DFT results

DFT (r2SCAN) run on trigonal MgAs₂O₆ (space group P3̄1m) finished: unit cell volume = 89.64 Å³, number of atoms in the cell = 9, volume per atom = 9.960 Å³
r²SCAN+rVV10 run on monoclinic CsRbBe₂O₃ (space group C2/m) finished: unit cell volume (28 atoms) = 478.5 Å³
DFT (r2SCAN) run on rhombohedral Pd₃PtIn₄ (space group R3̄m) finished: unit cell volume (hexagonal axes, Z = 3) = 420.0 Å³, volume per atom = 17.50 Å³
SevenNet-0 (machine-learned potential) run on rhombohedral Cu₂InAlO₄ (space group R3̄m) finished: unit cell volume (hexagonal axes) = 291.8 Å³, number of formula units Z = 3, volume per atom = 12.16 Å³
r²SCAN+rVV10 run on Mg4InPSe4 (space group P3m1) finished: unit cell volume = 1710 Å³, number of atoms in the cell = 80
r²SCAN+rVV10 run on orthorhombic Tl₄ZnBr₂Cl₄ (space group Pmn2₁) finished: unit cell volume (22 atoms) = 650.3 Å³
rev-vdW-DF2 run on MoOBrCl3 (space group P1) finished: unit cell volume = 283.9 Å³, number of formula units Z = 2
DFT (r2SCAN) run on orthorhombic LuFeO₃ finished: unit cell volume (Z = 4) = 218.4 Å³
DFT (LDA) run on tetragonal AgYF₄ (space group P4/mmm) finished: unit cell volume = 79.92 Å³, number of formula units Z = 1
DFT (PBEsol) run on GeSb2Se4 (space group I-4m2) finished: unit cell volume (14 atoms) = 355.6 Å³
PET-MAD-S 1.6 (machine-learned potential) run on monoclinic AgAlTe₂O₈ (space group P2/c) finished: unit cell volume (Z = 2) = 279.8 Å³
SCAN run on cubic Mo (space group Im3̄m) finished: unit cell volume (2 atoms) = 31.08 Å³
r²SCAN+rVV10 run on monoclinic In₃As₅F₁₂ (space group Cc) finished: unit cell volume = 1422 Å³, number of atoms in the cell = 80, volume per atom = 17.77 Å³
PET-OMat-S+D3(BJ) (machine-learned potential) run on monoclinic TeSe₁₁ (space group C2) finished: unit cell volume = 617.8 Å³, number of atoms in the cell = 24
HSE06+D3 run on orthorhombic GeSi₃C₄ (space group Pmn2₁) finished: unit cell volume (16 atoms) = 166.7 Å³
DFT (r2SCAN) run on Li2MgTiO4 (space group I-4m2) finished: unit cell volume = 141.8 Å³, number of atoms in the cell = 16